First-principles data

Ag₂CdSnSe₂S₂ [C2, #5] by r2SCAN+rVV10 => cell volume V (Z = 2) 412.2 Å³
CaPbCdBr₆ [P-31c, #163] by r2SCAN+rVV10 => volume of the conventional unit cell (18 atoms) 580.7 Å³
Li₂Ba₂UN₄ [C2/m, #12] by r2SCAN meta-GGA => unit cell volume (Z = 2) 265.9 Å³
TiTaPt₂AlCu₃ [Pmm2, #25] by r2SCAN meta-GGA => unit cell volume (8 atoms) 114.1 Å³
Co₃Zn₂Ga₂ [R-3m, #166] by r2SCAN meta-GGA => volume of the conventional unit cell (hexagonal axes) 270.5 Å³, number of formula units Z 3
Pt₂Cu₃Ga₂ [R3m, #160] by r2SCAN meta-GGA => unit-cell volume (hexagonal axes, 21 atoms) 290.8 Å³
TlCuThTeSe2 [Cmcm] by r2SCAN+rVV10 => conventional cell volume 705.8 Å³, number of formula units Z 4, volume per atom 29.41 Å³
FeGa [P6/mmm, #191] by r2SCAN meta-GGA => unit cell volume 89.00 Å³, number of formula units Z 3
NaZnCdGaO₄ [I-4, #82] by PBEsol+U => volume of the conventional unit cell (16 atoms) 213.3 Å³, volume per atom 13.33 Å³
CuCd₂GaTe₄ [I-42m, #121] by DFT-LDA => conventional cell volume (16 atoms) 471.3 Å³
LaSiTe3 [P-31m] by MACE-MPA-0+D3(BJ) (machine-learned potential) => cell volume V (10 atoms) 343.1 Å³
W₃ZrSi₅ [Cm, #8] by rev-vdW-DF2 => unit cell volume 270.9 Å³, number of atoms in the cell 18, volume per atom 15.05 Å³
Pb3Zn2Sn3S8 [Cm] by PET-MAD-S 1.6 (machine-learned potential) => unit cell volume (Z = 2) 815.9 Å³, volume per atom 25.50 Å³
Rb₂CuInBr₆ [P2₁, #4] by HSEsol => unit cell volume (20 atoms) 647.6 Å³
Mg₄GeSn [R-3m, #166] by GGA-PBEsol => unit cell volume (hexagonal axes) 422.2 Å³, number of formula units Z 3
NaNi(SO₄)F [C2/c, #15] by r2SCAN+U => unit cell volume (Z = 4) 362.6 Å³